Formula & Space group & Functional & Remark & Total magnetic moment [μB per formula unit] \\
\hline
Cu2SO4 & P-421c & r2SCAN+D4 & - & 0.00 \\
W$_5$Mo$_{11}$ & Pm, no. 6 & r2SCAN & - & 0.00 \\
CaMg$_8$Ga$_4$ & I4/mmm, no. 139 & r2SCAN+rVV10 & - & 0.00 \\
cubic CaZrF$_6$ & Fm$\bar{3}$m, no. 225 & PBE & - & 0.00 \\
BiSb & Pmma, no. 51 & r2SCAN+D4 & - & 0.00 \\
SnSi$_2$Se$_4$S$_2$ & Ibam, no. 72 & r2SCAN & - & 0.00 \\
La$_3$Ir$_5$Si & P$\bar{3}$m1, no. 164 & PBE & - & 0.00 \\
Nd$_2$IrAg & P2$_1$/m, no. 11 & r2SCAN & 4f moments left out & 0.00 \\
FeAu$_7$ & I4/mmm, no. 139 & PBEsol & - & 0.00 \\
α-MoCl3 & C2/m & rVV10 & - & 0.00 \\
Mn$_2$Os$_5$Si$_4$ & Pbam, no. 55 & PBE & - & 0.00 \\
Co$_3$Al$_2$Si$_2$ & Cmmm, no. 65 & r2SCAN & - & 0.46 \\
LiThCd$_2$ & Fm$\bar{3}$m, no. 225 & PBEsol & - & 0.00 \\
IrCo$_6$Ni$_5$ & Cmmm, no. 65 & HISS & - & 16.55 \\
Y$_3$SiSe$_2$ & Immm, no. 71 & r2SCAN & - & 0.00 \\
SrZrTeO$_6$ & P312, no. 149 & r2SCAN & - & 0.00 \\
RhNi4 & Immm & PBEsol & another spin order may be lower & 3.29 \\
CrOCl & Pmmn, no. 59 & SCAN & - & 3.0 \\
Li$_2$ZnBe$_2$O$_4$ & Cm, no. 8 & r2SCAN & - & 0.00 \\
elpasolite Cs$_2$LiEuCl$_6$ & - & r2SCAN+rVV10 & - & 6.0 \\
Mn4OsSi & P2/m & HSEsol & another spin order may be lower & 14.75 \\
MnFeCo3PtNi2 & P2/m & HSE06 & another spin order may be lower & 14.17 \\
CsRb$_2$I$_2$ & P4/nmm, no. 129 & rev-vdW-DF2 & - & 0.00 \\
InSbTe$_3$ & R3m, no. 160 & r2SCAN+rVV10 & - & 0.00 \\
La6Al2Ge & P-62m & r2SCAN & - & 3.97 \\
Sr$_2$Pt$_2$Ge & C2/c, no. 15 & r2SCAN & - & 0.00 \\
InAl$_4$N$_5$ & I$\bar{4}$, no. 82 & HSE06 & - & 0.00 \\
SrEuCl$_2$F$_2$ & P4mm, no. 99 & r2SCAN & the magnetic order is undecided & 7.00 \\
PtCrO$_4$ & Cmmm, no. 65 & r2SCAN+U & - & 2.00 \\
BaCrTeO$_6$ & Cc, no. 9 & r2SCAN+U & - & 0.00 \\
CrVO$_2$S$_2$ & Cmmm, no. 65 & PBE & another spin order may be lower & 2.96 \\
ZrW$_2$O$_7$ & P6$_3$mc, no. 186 & r2SCAN+rVV10 & - & 0.00 \\